According to r²SCAN, monoclinic Li<sub>5</sub>TcO<sub>6</sub> (C2/m, #12) has an electrons per atom (filled shells, Tc 4d) of 4.2, a band centre from the valence band top (filled shells, Tc 4d) of -4.85 eV, an electrons per atom (filled shells, O 2p) of 5.0 and a band centre from the valence band top (filled shells, O 2p) of -1.94 eV. At the r²SCAN+rVV10 level, orthorhombic TaSe<sub>3</sub> (Pmmn, #59) shows an electrons per atom (filled shells, Ta 5d) of 3.8, an electrons per atom (filled shells, Se 4p) of 4.3 and a band centre from the Fermi level (filled shells, Se 4p) of -2.96 eV. According to r²SCAN+rVV10, monoclinic ThTl<sub>2</sub>Po<sub>3</sub> (C2/m, #12) has an electrons per atom (filled shells, Tl 6p) of 1.1, a band centre from the valence band top (filled shells, Tl 6p) of -3.32 eV, an electrons per atom (filled shells, Po 6p) of 4.3 and a band centre from the valence band top (filled shells, Po 6p) of -1.94 eV. According to r²SCAN, β-BaZn<sub>2</sub>As<sub>2</sub> (I4/mmm, #139) has an electrons per atom (filled shells, Ba 5p) of 6.0, a band centre from the Fermi level (filled shells, Ba 5p) of -14.23 eV, an electrons per atom (filled shells, Zn 3d) of 10, a band centre from the Fermi level (filled shells, Zn 3d) of -7.61 eV, an electrons per atom (filled shells, As 4s) of 1.8 and a band centre from the Fermi level (filled shells, As 4s) of -10.90 eV. At the r²SCAN+U level, triclinic BaLaMnNbO<sub>6</sub> (P1, #1) shows an electrons per atom (filled shells, Ba 5p) of 5.9, a band centre from the valence band top (filled shells, Ba 5p) of -11.58 eV, an electrons per atom (filled shells, La 5d) of 1.2, a band centre from the valence band top (filled shells, La 5d) of -3.86 eV, an electrons per atom (filled shells, La 4f) of 0.2 and a band centre from the valence band top (filled shells, La 4f) of -2.96 eV. According to r²SCAN+rVV10, triclinic C<sub>7</sub>H<sub>5</sub>NO<sub>4</sub> (P-1, #2) has an electrons per atom (filled shells, C 2p) of 2.7, a band centre from the valence band top (filled shells, C 2p) of -4.38 eV, an electrons per atom (filled shells, H 1s) of 0.6, a band centre from the valence band top (filled shells, H 1s) of -5.49 eV, an electrons per atom (filled shells, O 2p) of 4.5 and a band centre from the valence band top (filled shells, O 2p) of -3.48 eV. At the r²SCAN+rVV10 level, TlBiCdBr6 (P-31c) shows an electrons per atom (filled shells, Cd 4d) of 10, a band centre from the valence band top (filled shells, Cd 4d) of -7.52 eV, an electrons per atom (filled shells, Br 4p) of 5.5 and a band centre from the valence band top (filled shells, Br 4p) of -1.81 eV. According to r²SCAN, tetragonal Ba<sub>5</sub>AgSi<sub>2</sub> (I4/mcm, #140) has an electrons per atom (filled shells, Ba 5p) of 6.0, a band centre from the Fermi level (filled shells, Ba 5p) of -14.29 eV, an electrons per atom (filled shells, Ag 4d) of 9.9, a band centre from the Fermi level (filled shells, Ag 4d) of -4.61 eV, an electrons per atom (filled shells, Si 3p) of 4.0 and a band centre from the Fermi level (filled shells, Si 3p) of -1.52 eV.